At the HSE06+D3(BJ) level, ZrTiSe4 (P2/m) shows a volume of the unit cell of 132.1 Å³ and a number of formula units Z of 1.
According to OFR2, CrSb2 (I4/mcm) has a conventional cell volume of 238.8 Å³ and a number of formula units Z of 4.
At the MACE-MPA-0 (machine-learned potential) level, C54 TiSi2 (Fddd) shows a unit cell volume of 335.9 Å³ and a number of atoms in the cell of 24.
At the SevenNet-0 (machine-learned potential) level, Ti2V3Cu (R-3m) shows a unit-cell volume (hexagonal axes, 18 atoms) of 261.4 Å³.
According to r2SCAN, RhTl3 (P42/mnm) has a cell volume of 393.4 Å³ and a number of formula units Z of 4.
At the HSE06 level, IrPdNi4Ge4Si2 (I4mm) shows a cell volume V (Z = 2) of 328.8 Å³ and a volume per atom of 13.70 Å³.
According to PBEsol, TiZr3Rh4 (Pmmm) has a volume of the unit cell (8 atoms) of 132.7 Å³.
At the PET-MAD-S 1.6 (machine-learned potential) level, Ba2Ag2In (Immm) shows a conventional cell volume of 315.9 Å³ and a number of formula units Z of 2.